DFT results

compound  symmetry  system  method  remark  substitution energy E_sub [eV]
CrPd5Te  P4/mmm  point defect P_Te, 1 in 4  r2SCAN  not the ground state  -0.5
ordered Mg0.5Cd0.25Zn0.25S  I-42m  point defect Cu_Cd, 1 in 4  r2SCAN  -  1.9
TiGaAl  I41/amd  point defect Nb_Ti, 1 in 8  PBEsol  -  0.4
ordered CuIn0.5Ga0.5Te2  I-42m  point defect Cd_In, 1 in 4  HSE06  doubtful: it includes the strain energy of another functional's geometry  0.5
ordered Hg0.25Zn0.75Se0.5Te0.5  P3m1  point defect P_Se (next to 4 Zn), 1 in 8  r2SCAN  -  1.3
thortveitite (Sc2Si2O7)  C2/m  Zn substituting for Si, 1 in 8  HSE06  -  9.5
NiAs-type TiSe  P63/mmc  point defect Pd_Ti, 1 in 18  HSE06  -  1.7
ScCuIn  P63/mmc  point defect Hf_Sc, 1 in 12  LDA  doubtful: it includes the strain energy of another functional's geometry  0.5